When Sr2Ag6Sn (space group P-3m1, trigonal) is calculated with DFT (r2SCAN), the E_hull is 66 meV/atom, the cohesive energy is 2.92 eV atom⁻¹, the electronic DOS g(EF) is 0.40 per eV per atom, the unrenormalised electronic heat capacity coefficient is 8.37 mJ/(mol K²), the theoretical density is 7.52 g/cm^3 and the formation energy with SOC is -0.246 eV atom⁻¹. We ran r²SCAN+rVV10 on RhAuBi4 (space group C2/c, monoclinic) and found that its E_hull is 79 meV/atom, its cohesive energy is 3.34 eV atom⁻¹, its electronic DOS g(EF) is 0.40 per eV per atom, its unrenormalised electronic heat capacity coefficient is 5.58 mJ/(mol K²), its theoretical density is 11.98 g/cm^3 and its formation energy with SOC is 0.005 eV atom⁻¹. We ran DFT (r2SCAN) on Mg2Zr3Ag2 (space group Cmmm, orthorhombic) and found that its E_hull is 74 meV/atom, its cohesive energy is 3.79 eV atom⁻¹, its electronic DOS g(EF) is 0.62 per eV per atom, its unrenormalised electronic heat capacity coefficient is 10.29 mJ/(mol K²) and its theoretical density is 5.96 g/cm^3. When La3Pt8In (space group R3m, rhombohedral) is calculated with DFT (r2SCAN), the E_hull is 14 meV/atom, the cohesive energy is 6.01 eV atom⁻¹, the electronic DOS g(EF) is 0.56 per eV per atom, the unrenormalised electronic heat capacity coefficient is 15.8 mJ/(mol K²), the theoretical density is 14.79 g/cm^3 and the formation energy with SOC is -1.010 eV atom⁻¹. When La2RhPt (space group Amm2, orthorhombic) is calculated with DFT (r2SCAN), the E_hull is 7 meV/atom, the cohesive energy is 5.78 eV atom⁻¹, the electronic DOS g(EF) is 0.51 per eV per atom, the unrenormalised electronic heat capacity coefficient is 4.76 mJ/(mol K²), the theoretical density is 9.79 g/cm^3 and the formation energy with SOC is -1.014 eV atom⁻¹. When TlCoFe2Cl8 (space group P-1, triclinic) is calculated with r²SCAN+U+rVV10, the E_hull is 91 meV/atom, the electronic DOS g(EF) is 0.64 per eV per atom, the unrenormalised electronic heat capacity coefficient is 18.1 mJ/(mol K²), the theoretical density is 3.56 g/cm^3 and the formation energy with SOC is -1.021 eV atom⁻¹. We ran r²SCAN+rVV10 on ordered La3PTe0.5Se1.5 (space group C2/m, monoclinic) and found that its E_hull is 21 meV/atom, its cohesive energy is 5.68 eV atom⁻¹, its electronic DOS g(EF) is 0.39 per eV per atom, its unrenormalised electronic heat capacity coefficient is 5.46 mJ/(mol K²), its theoretical density is 6.04 g/cm^3 and its formation energy with SOC is -2.092 eV atom⁻¹. When Ba2MnSnTe5 (space group Cmc21) is calculated with r²SCAN+rVV10, the E_hull is 52 meV/atom, the cohesive energy is 3.76 eV atom⁻¹, the electronic DOS g(EF) is 0.08 per eV per atom, the unrenormalised electronic heat capacity coefficient is 1.62 mJ/(mol K²), the theoretical density is 5.66 g/cm^3 and the formation energy with SOC is -1.100 eV atom⁻¹. When Ba8In2Sn (space group C2/m) is calculated with DFT (r2SCAN), the E_hull is 23 meV/atom, the cohesive energy is 2.66 eV atom⁻¹, the electronic DOS g(EF) is 0.36 per eV per atom, the unrenormalised electronic heat capacity coefficient is 9.3 mJ/(mol K²), the theoretical density is 4.65 g/cm^3 and the formation energy with SOC is -0.444 eV atom⁻¹. We ran DFT (r2SCAN) on Y3Mg4Au4 (space group Immm, orthorhombic) and found that its E_hull is 31 meV/atom, its cohesive energy is 3.68 eV atom⁻¹, its electronic DOS g(EF) is 0.71 per eV per atom, its unrenormalised electronic heat capacity coefficient is 18.4 mJ/(mol K²), its theoretical density is 7.81 g/cm^3 and its formation energy with SOC is -0.720 eV atom⁻¹. We ran DFT (r2SCAN) on EuNi5As3 (space group Cmcm, orthorhombic) and found that its E_hull is 0.0 meV/atom, its cohesive energy is 4.36 eV atom⁻¹, its electronic DOS g(EF) is 0.56 per eV per atom, its unrenormalised electronic heat capacity coefficient is 11.79 mJ/(mol K²) and its theoretical density is 8.44 g/cm^3. When Ca8Bi3Sb3 (space group C2, monoclinic) is calculated with r²SCAN+rVV10, the E_hull is 15 meV/atom, the cohesive energy is 3.52 eV atom⁻¹, the electronic DOS g(EF) is 0.66 per eV per atom, the unrenormalised electronic heat capacity coefficient is 21.8 mJ/(mol K²), the theoretical density is 5.07 g/cm^3 and the formation energy with SOC is -1.122 eV atom⁻¹. When Nb5Pt4Cu (space group P4/mmm, tetragonal) is calculated with DFT (r2SCAN), the E_hull is 44 meV/atom, the cohesive energy is 6.42 eV atom⁻¹, the electronic DOS g(EF) is 0.60 per eV per atom, the unrenormalised electronic heat capacity coefficient is 14.2 mJ/(mol K²), the theoretical density is 13.67 g/cm^3 and the formation energy with SOC is -0.539 eV atom⁻¹. When MnAuZn2 (space group Fm-3m, cubic) is calculated with DFT (r2SCAN), the E_hull is 36 meV/atom, the cohesive energy is 2.59 eV atom⁻¹, the electronic DOS g(EF) is 0.28 per eV per atom, the unrenormalised electronic heat capacity coefficient is 2.64 mJ/(mol K²), the theoretical density is 10.67 g/cm^3 and the formation energy with SOC is -0.206 eV atom⁻¹. When MoFe3Ir12 (space group P4/mmm) is calculated with DFT (r2SCAN), the E_hull is 15 meV/atom, the cohesive energy is 6.73 eV atom⁻¹, the electronic DOS g(EF) is 0.78 per eV per atom, the unrenormalised electronic heat capacity coefficient is 29.4 mJ/(mol K²), the theoretical density is 19.09 g/cm^3 and the formation energy with SOC is -0.163 eV atom⁻¹. We ran r²SCAN+U on Rb3Ag2CoF9 (space group C2/m, monoclinic) and found that its E_hull is 12 meV/atom, its electronic DOS g(EF) is 0.16 per eV per atom, its unrenormalised electronic heat capacity coefficient is 5.9 mJ/(mol K²) and its theoretical density is 4.85 g/cm^3. We ran DFT (r2SCAN) on ordered Ba0.5Sr0.5Au2 (space group Immm, orthorhombic) and found that its E_hull is 8 meV/atom, its cohesive energy is 3.72 eV atom⁻¹, its electronic DOS g(EF) is 0.28 per eV per atom, its unrenormalised electronic heat capacity coefficient is 2.01 mJ/(mol K²), its theoretical density is 10.41 g/cm^3 and its formation energy with SOC is -0.781 eV atom⁻¹. We ran DFT (r2SCAN) on La2FePt3Si4 (space group P-4m2, tetragonal) and found that its E_hull is 7 meV/atom, its cohesive energy is 5.86 eV atom⁻¹, its electronic DOS g(EF) is 0.40 per eV per atom, its unrenormalised electronic heat capacity coefficient is 9.5 mJ/(mol K²), its theoretical density is 9.48 g/cm^3 and its formation energy with SOC is -1.032 eV atom⁻¹. When MgHfBi (space group P4/nmm, tetragonal) is calculated with DFT (r2SCAN), the E_hull is 0.0 meV/atom, the cohesive energy is 3.76 eV atom⁻¹, the electronic DOS g(EF) is 0.24 per eV per atom, the unrenormalised electronic heat capacity coefficient is 1.74 mJ/(mol K²), the theoretical density is 9.54 g/cm^3 and the formation energy with SOC is -0.279 eV atom⁻¹. We ran DFT (r2SCAN) on SrCrIrP2 (space group I-4m2, tetragonal) and found that its E_hull is 0.0 meV/atom, its cohesive energy is 4.76 eV atom⁻¹, its electronic DOS g(EF) is 0.34 per eV per atom, its unrenormalised electronic heat capacity coefficient is 4.05 mJ/(mol K²), its theoretical density is 7.04 g/cm^3 and its formation energy with SOC is -0.918 eV atom⁻¹. When Rh2IrS6 (space group C2/m, monoclinic) is calculated with DFT (r2SCAN), the E_hull is 43 meV/atom, the cohesive energy is 4.48 eV atom⁻¹, the electronic DOS g(EF) is 0.25 per eV per atom, the unrenormalised electronic heat capacity coefficient is 5.31 mJ/(mol K²), the theoretical density is 6.66 g/cm^3 and the formation energy with SOC is -0.508 eV atom⁻¹. We ran r²SCAN+rVV10 on Rb2PdVS4 (space group Fddd, orthorhombic) and found that its E_hull is 69 meV/atom, its cohesive energy is 4.02 eV atom⁻¹, its electronic DOS g(EF) is 0.40 per eV per atom, its unrenormalised electronic heat capacity coefficient is 7.60 mJ/(mol K²) and its theoretical density is 3.62 g/cm^3. When Na2Mg2F7 (space group Fd-3m, cubic) is calculated with DFT (r2SCAN), the E_hull is 88 meV/atom, the cohesive energy is 4.18 eV atom⁻¹, the electronic DOS g(EF) is 1.08 per eV per atom, the unrenormalised electronic heat capacity coefficient is 27.9 mJ/(mol K²) and the theoretical density is 2.80 g/cm^3. When Sc2SbSe (space group Pmma, orthorhombic) is calculated with DFT (r2SCAN), the E_hull is 52 meV/atom, the cohesive energy is 4.72 eV atom⁻¹, the electronic DOS g(EF) is 0.44 per eV per atom, the unrenormalised electronic heat capacity coefficient is 4.16 mJ/(mol K²), the theoretical density is 5.11 g/cm^3 and the formation energy with SOC is -1.441 eV atom⁻¹.